Simulation summary

r²SCAN+SOC predicts that orthorhombic CaLaIrGa intermetallic (#38) has a unit cell volume (8 atoms) of 199.3 Å³.
r²SCAN predicts that trigonal AgTlGeBr6 (#149) has a unit cell volume (Z = 1) of 299.3 Å³.
optB86b-vdW gives Pa (R-3m) a unit cell volume (hexagonal axes) of 223.5 Å³ and a number of atoms in the cell of 9.
r²SCAN gives orthorhombic Nb4CoNi5Al2 intermetallic (#38) a unit cell volume (Z = 2) of 318.0 Å³.